Computed values

rhombohedral NaSbS$_2$ (sodium metathioantimonite) (space group R-3m, rhombohedral) by GGA-PBE -> cell volume V (hexagonal axes) 282.0 Å³, number of atoms in the cell 12
orthorhombic Ba$_3$Pd$_3$Zn (space group Cmcm, orthorhombic) by r2SCAN meta-GGA -> cell volume 780.1 Å³, number of atoms in the cell 28, volume per atom 27.86 Å³
monoclinic MnZn$_{13}$ (space group C2/m, monoclinic) by MACE-MPA-0 (machine-learned potential) -> volume of the conventional unit cell 418.4 Å³, number of formula units Z 2, volume per atom 14.94 Å³
monoclinic Ca$_2$NbMoO$_6$ (space group P2$_1$/c, monoclinic) by r2SCAN meta-GGA -> conventional cell volume (Z = 2) 242.6 Å³
orthorhombic SrRh$_2$Sn$_2$ (space group Fmmm, orthorhombic) by PET-MAD-S 1.6 (machine-learned potential) -> unit cell volume (Z = 4) 456.4 Å³, volume per atom 22.82 Å³
tetragonal Hf$_3$Au$_5$ (space group P4/mmm, tetragonal) by BEEF-vdW -> unit cell volume 153.9 Å³, number of atoms in the cell 8
trigonal KGeO$_6$I (space group P312, trigonal) by GGA-PBEsol -> volume of the unit cell 133.1 Å³, number of atoms in the cell 9
triclinic (H$_2$SO$_4$)(N$_3$S$_4$)(HSO$_4$) (space group P1, triclinic) by r2SCAN+D4 -> unit cell volume 283.0 Å³, number of atoms in the cell 20
trigonal In$_2$TeSe (space group P-3m1, trigonal) by DFT-LDA -> volume of the conventional unit cell 247.2 Å³, number of formula units Z 2, volume per atom 30.90 Å³
monoclinic V$_2$SbTeS (space group P2$_1$/m, monoclinic) by GGA-PBEsol -> volume of the unit cell 188.7 Å³, number of formula units Z 2
monoclinic Tl$_2$AsPF$_8$ (space group C2, monoclinic) by PET-MAD-S 1.6 (machine-learned potential) -> unit cell volume (Z = 2) 440.0 Å³
monoclinic Sc$_5$Nb$_2$O$_{12}$ (space group C2/m, monoclinic) by HSE06 hybrid DFT -> volume of the unit cell (38 atoms) 437.4 Å³
grattarolaite (Fe$_3$PO$_7$) (space group R3m, rhombohedral) by MACE-MPA-0 (machine-learned potential) (remark: not the ground state) -> unit cell volume (hexagonal axes) 407.2 Å³, number of formula units Z 3
rhombohedral In$_4$BP$_2$Sb$_3$ (space group R3m, rhombohedral) by r2SCAN meta-GGA -> volume of the conventional unit cell (hexagonal axes, 30 atoms) 836.8 Å³
Zn3STe2 (space group Cc) by r2SCAN meta-GGA -> volume of the conventional unit cell 605.6 Å³, number of atoms in the cell 24
rhombohedral K$_2$CrReO$_6$ (space group R3, rhombohedral) by r2SCAN+U -> conventional cell volume (hexagonal axes, Z = 3) 429.0 Å³